Calculated properties

[DFT-r2SCAN] FeNi3Pd12 in P4/mmm: unit cell volume = 225.8 Å³, number of atoms in the cell = 16
[DFT-r2SCAN] NiGa3 in P-3m1: unit cell volume = 63.76 Å³, number of formula units Z = 1
[PET-OMAD-S (machine-learned potential)] SnGe3Te4 in Cm: volume of the conventional unit cell = 435.7 Å³, number of formula units Z = 2
[GAM] InN in P42/mnm: volume of the conventional unit cell = 138.1 Å³, number of formula units Z = 4, volume per atom = 17.26 Å³
[MS-PBEl] LaPt in P63/mmc: cell volume = 104.7 Å³, number of atoms in the cell = 4
[DFT-PBEsol] CrNi3Zn2 in P4/mmm: volume of the unit cell (6 atoms) = 67.18 Å³
[DFT-HSE06] SnPbBe2SeTe3 in Pm: cell volume V = 223.1 Å³, number of atoms in the cell = 8
[DFT-HSE06] MoCu in Pmma: conventional cell volume (4 atoms) = 54.65 Å³, volume per atom = 13.66 Å³
[SevenNet-0 (machine-learned potential)] CoPtSi4 in P4/mmm: volume of the unit cell = 86.79 Å³, number of formula units Z = 1
[SCAN] FeCo3 in Pm-3m: volume of the unit cell = 43.79 Å³, number of formula units Z = 1
[DFT-r2SCAN] Ag2AlBSe4 in I-4: unit cell volume = 349.6 Å³, number of atoms in the cell = 16
[r2SCAN-L] Ba2In2P2O in I4/mmm: unit-cell volume = 356.6 Å³, number of atoms in the cell = 14
[vdW-DF-cx] tetragonal BaC2 in I4/mmm: cell volume (6 atoms) = 134.2 Å³
[DFT-PBE] zinc-blende TiC in F-43m: unit cell volume (8 atoms) = 105.8 Å³, volume per atom = 13.23 Å³
[PET-OMat-S+D3(BJ) (machine-learned potential)] W4S3Se5 in P3m1: cell volume V = 228.3 Å³, number of atoms in the cell = 12
[r2SCAN+rVV10] beta-GeS2 in P21/c: volume of the unit cell (48 atoms) = 1240 Å³